DFT results

Cr3NiN (space group P-4m2) by r2SCAN -> unit-cell volume 52.09 Å³, number of formula units Z 1, volume per atom 10.42 Å³
Ga2Al3As4P (space group R3m) by SevenNet-0 (machine-learned potential) -> unit-cell volume (hexagonal axes) 691.4 Å³, number of atoms in the cell 30
Zr2TiRh (space group P4/mmm) by PBEsol -> unit-cell volume 72.90 Å³, number of formula units Z 1
IrIn (space group Pm-3m) by PBE -> unit-cell volume (2 atoms) 34.54 Å³
Y2O2Te (space group I4/mmm) by r²SCAN+rVV10 -> unit-cell volume (Z = 2) 189.5 Å³, volume per atom 18.95 Å³
TiSiO4 (space group C2) by PET-OMat-S (machine-learned potential) (remark: doubtful) -> unit-cell volume 458.8 Å³, number of atoms in the cell 24
Mo2NiAl3 (space group R-3m) by r2SCAN -> unit-cell volume (hexagonal axes, Z = 3) 247.2 Å³
Zn7S6Se (space group Imm2) by Stillinger-Weber (force field) -> unit-cell volume (28 atoms) 568.3 Å³
CuCrTe2 (space group R-3m) by PBEsol -> unit-cell volume (hexagonal axes, Z = 3) 312.7 Å³
CaPtMnSi2 (space group I-4m2) by HSE06 -> unit-cell volume (10 atoms) 175.9 Å³
YGaSi2 (space group P4/mmm) by r²SCAN+rVV10 -> unit-cell volume 72.66 Å³, number of atoms in the cell 4
CdGe3S4 (space group R3m) by MACE-MPA-0 (machine-learned potential) -> unit-cell volume (hexagonal axes) 535.5 Å³, number of formula units Z 3